AgSe (F-43m, No. 216)
functional: PBE
unit cell volume: 212.3 Å³
number of formula units Z: 4
volume per atom: 26.53 Å³

BInN2 (Cm, No. 8)
functional: PET-OMAD-S (machine-learned potential)
volume of the unit cell (Z = 4): 161.9 Å³

Cs2TlInCl4 (P2/m)
functional: r2SCAN
cell volume V (Z = 1): 301.1 Å³

AuLaO6Y2 (P-1, No. 2)
functional: r2SCAN
conventional cell volume: 141.3 Å³
number of atoms in the cell: 10

C2NiO6Pb (R-3m, No. 166)
functional: PBEsol
cell volume V (hexagonal axes, 30 atoms): 339.1 Å³

Pd3Sb2Sn7 (P-3m1, No. 164)
functional: r2SCAN
conventional cell volume (Z = 1): 294.4 Å³

lithium oxide (Pnma, No. 62)
functional: PBEsol
volume of the conventional unit cell: 91.42 Å³
number of formula units Z: 4
volume per atom: 7.619 Å³

AlGe2O6Ta (Fm-3m, No. 225)
functional: PET-OMat-S (machine-learned potential)
cell volume (Z = 4): 462.1 Å³

imiterite (Ag2HgS2)
functional: r2SCAN
unit cell volume: 207.5 Å³
number of formula units Z: 2
volume per atom: 20.75 Å³

vanadium carbide (Immm, No. 71)
functional: PBEsol
volume of the unit cell: 34.95 Å³
number of formula units Z: 2
volume per atom: 8.737 Å³

C24H32FeN2O10 (P-1, No. 2)
functional: r2SCAN+rVV10
volume of the unit cell (69 atoms): 607.9 Å³
volume per atom: 8.810 Å³

Al2O5Zr (Cmcm, No. 63)
functional: OFR2
cell volume: 355.7 Å³
number of formula units Z: 4

Sr2Pt3O9 (I23)
functional: r2SCAN
cell volume (Z = 4): 800.2 Å³

Sc2Cr2CSi2 (C2/m)
functional: SevenNet-0 (machine-learned potential)
cell volume: 199.8 Å³
number of formula units Z: 2

LaPtSi2 (Cmcm, No. 63)
functional: PBEsol
cell volume: 307.4 Å³
number of formula units Z: 4

H6TcY2 (Fm-3m, No. 225)
functional: r2SCAN
unit cell volume: 360.4 Å³
number of formula units Z: 4

Cr2Ru3Sn (P4/mmm, No. 123)
functional: PBEsol
cell volume V (6 atoms): 83.53 Å³
volume per atom: 13.92 Å³

FO5Re2 (P4/mmm, No. 123)
functional: PBE
conventional cell volume (Z = 1): 111.0 Å³
volume per atom: 13.87 Å³

SrTeSO6 (R3)
functional: r2SCAN+D3(BJ)-ATM
unit cell volume (hexagonal axes, 27 atoms): 582.2 Å³

thallium(I) selenide (P-3m1, No. 164)
functional: PBEsol
unit cell volume (Z = 1): 92.41 Å³

AuInSc2 (P4/mmm, No. 123)
functional: r2SCAN+SOC
conventional cell volume: 83.36 Å³
number of atoms in the cell: 4

B2 CuPd
functional: PBEsol
unit cell volume (Z = 1): 26.01 Å³

Ge3O8Zn2 (C2/m, No. 12)
functional: r2SCAN
unit cell volume: 269.1 Å³
number of atoms in the cell: 26

CCaLa3 (R-3m, No. 166)
functional: r2SCAN+rVV10
unit cell volume (hexagonal axes): 951.9 Å³
number of atoms in the cell: 30

RbNa2Bi (Pmmn)
functional: r2SCAN+rVV10
volume of the unit cell (Z = 2): 297.4 Å³

PdPtSb2Sr2 (Pc, No. 7)
functional: PBEsol
volume of the unit cell: 314.2 Å³
number of formula units Z: 2
volume per atom: 26.19 Å³

BCd2Pd6 (Fm-3m, No. 225)
functional: mBEEF
unit cell volume: 537.5 Å³
number of formula units Z: 4

CuGa3La (I-4m2, No. 119)
functional: LDA
volume of the unit cell (Z = 2): 179.8 Å³

gallium nitride (P4_2/mnm, No. 136)
functional: LDA
volume of the unit cell (Z = 4): 96.48 Å³

Ba4LaLi12 (P-6m2, No. 187)
functional: r2SCAN
volume of the conventional unit cell (Z = 1): 551.0 Å³

sodium hexafluorohafnate (P-31m, No. 162)
functional: PBEsol
remark: doubtful
unit-cell volume (9 atoms): 124.6 Å³

Al4AsSb3 (Amm2)
functional: HSE06
unit cell volume: 442.5 Å³
number of formula units Z: 2
volume per atom: 27.66 Å³